Calculated properties

According to r2SCAN meta-GGA, Sc2Mo4Ga3C3 (space group C2/c) has a plasma frequency of 2.29 eV, a rms Fermi velocity of 2.50 ×10⁵ m/s, a resistivity times mean free path of 24.9 ×10⁻¹⁶ Ω m², a lowest plasma frequency of 2.13 eV, a highest plasma frequency of 2.53 eV and a resistivity times mean free path along best axis of 20.4 ×10⁻¹⁶ Ω m².

At the r2SCAN meta-GGA level, Mg2Cu6P5 (space group I4/mmm) shows a plasma frequency of 3.63 eV, a rms Fermi velocity of 5.46 ×10⁵ m/s, a resistivity times mean free path of 22.1 ×10⁻¹⁶ Ω m², a lowest plasma frequency of 3.02 eV, a highest plasma frequency of 3.90 eV and a resistivity times mean free path along best axis of 19.2 ×10⁻¹⁶ Ω m².

According to r2SCAN meta-GGA, Sc2WRh5B2 (space group P4/mbm) has a plasma frequency of 3.96 eV, a rms Fermi velocity of 3.73 ×10⁵ m/s, a resistivity times mean free path of 12.4 ×10⁻¹⁶ Ω m², a lowest plasma frequency of 2.20 eV, a highest plasma frequency of 6.12 eV and a resistivity times mean free path along best axis of 5.49 ×10⁻¹⁶ Ω m².

At the r2SCAN meta-GGA level, Hf4AuZn3 (space group Pmm2) shows a plasma frequency of 3.87 eV, a rms Fermi velocity of 3.92 ×10⁵ m/s, a resistivity times mean free path of 13.4 ×10⁻¹⁶ Ω m², a lowest plasma frequency of 2.11 eV, a highest plasma frequency of 4.81 eV and a resistivity times mean free path along best axis of 9.42 ×10⁻¹⁶ Ω m².

According to r2SCAN meta-GGA, La2Pd4InGa (space group P-3m1) has a plasma frequency of 4.54 eV, a rms Fermi velocity of 5.98 ×10⁵ m/s, a resistivity times mean free path of 15.3 ×10⁻¹⁶ Ω m², a lowest plasma frequency of 2.89 eV, a highest plasma frequency of 5.17 eV and a resistivity times mean free path along best axis of 12.1 ×10⁻¹⁶ Ω m².

At the r2SCAN meta-GGA level, LaIrGeSi (space group Cmcm) shows a plasma frequency of 4.59 eV, a rms Fermi velocity of 6.03 ×10⁵ m/s, a resistivity times mean free path of 14.8 ×10⁻¹⁶ Ω m², a lowest plasma frequency of 2.71 eV, a highest plasma frequency of 5.49 eV and a resistivity times mean free path along best axis of 10.4 ×10⁻¹⁶ Ω m².

According to r2SCAN meta-GGA, Y2RuAg2 (space group I4/mmm) has a plasma frequency of 3.65 eV, a rms Fermi velocity of 5.19 ×10⁵ m/s, a resistivity times mean free path of 20.8 ×10⁻¹⁶ Ω m², a lowest plasma frequency of 3.34 eV, a highest plasma frequency of 4.20 eV and a resistivity times mean free path along best axis of 19.3 ×10⁻¹⁶ Ω m².

According to r2SCAN meta-GGA, HfRuPtZn (space group F-43m) has a plasma frequency of 2.59 eV, a rms Fermi velocity of 7.10 ×10⁵ m/s and a resistivity times mean free path of 53.7 ×10⁻¹⁶ Ω m².

According to r2SCAN meta-GGA, Fe6NiPt (space group Cmmm) has a plasma frequency of 5.85 eV, a rms Fermi velocity of 5.58 ×10⁵ m/s, a resistivity times mean free path of 10.9 ×10⁻¹⁶ Ω m², a lowest plasma frequency of 5.60 eV, a highest plasma frequency of 6.29 eV and a resistivity times mean free path along best axis of 8.60 ×10⁻¹⁶ Ω m².

At the r2SCAN meta-GGA level, MgPd5Ga2 (space group I4/mmm) shows a plasma frequency of 2.97 eV, a rms Fermi velocity of 5.13 ×10⁵ m/s, a resistivity times mean free path of 30.4 ×10⁻¹⁶ Ω m², a lowest plasma frequency of 2.61 eV, a highest plasma frequency of 3.58 eV and a resistivity times mean free path along best axis of 22.5 ×10⁻¹⁶ Ω m².

According to r2SCAN meta-GGA, LaPd2In5 (space group Immm) has a plasma frequency of 4.52 eV, a rms Fermi velocity of 7.05 ×10⁵ m/s, a resistivity times mean free path of 18.4 ×10⁻¹⁶ Ω m², a lowest plasma frequency of 3.87 eV, a highest plasma frequency of 4.92 eV and a resistivity times mean free path along best axis of 16.3 ×10⁻¹⁶ Ω m².

At the r2SCAN meta-GGA level, Mg4Au3As (space group R-3m) shows a plasma frequency of 6.19 eV, a rms Fermi velocity of 9.72 ×10⁵ m/s, a resistivity times mean free path of 12.9 ×10⁻¹⁶ Ω m², a lowest plasma frequency of 6.10 eV, a highest plasma frequency of 6.24 eV and a resistivity times mean free path along best axis of 12.7 ×10⁻¹⁶ Ω m².

According to r2SCAN meta-GGA, Zr5TiIr6 (space group C2/m) has a plasma frequency of 3.52 eV, a rms Fermi velocity of 5.14 ×10⁵ m/s, a resistivity times mean free path of 21.3 ×10⁻¹⁶ Ω m², a lowest plasma frequency of 2.39 eV, a highest plasma frequency of 4.03 eV and a resistivity times mean free path along best axis of 16.1 ×10⁻¹⁶ Ω m².

According to r2SCAN meta-GGA, HfZr2Ni4Ge4 (space group Immm) has a plasma frequency of 2.11 eV, a rms Fermi velocity of 2.72 ×10⁵ m/s, a resistivity times mean free path of 39.0 ×10⁻¹⁶ Ω m², a lowest plasma frequency of 1.13 eV, a highest plasma frequency of 2.66 eV and a resistivity times mean free path along best axis of 27.8 ×10⁻¹⁶ Ω m².

At the r2SCAN meta-GGA level, SrMgPtZn2 (space group Imm2) shows a plasma frequency of 5.03 eV, a rms Fermi velocity of 7.07 ×10⁵ m/s, a resistivity times mean free path of 15.0 ×10⁻¹⁶ Ω m², a lowest plasma frequency of 4.55 eV, a highest plasma frequency of 5.39 eV and a resistivity times mean free path along best axis of 12.6 ×10⁻¹⁶ Ω m².

At the r2SCAN meta-GGA level, Ir2Zn3Ga (space group C2/c) shows a plasma frequency of 3.90 eV, a rms Fermi velocity of 5.01 ×10⁵ m/s, a resistivity times mean free path of 17.7 ×10⁻¹⁶ Ω m², a lowest plasma frequency of 3.33 eV, a highest plasma frequency of 4.44 eV and a resistivity times mean free path along best axis of 14.7 ×10⁻¹⁶ Ω m².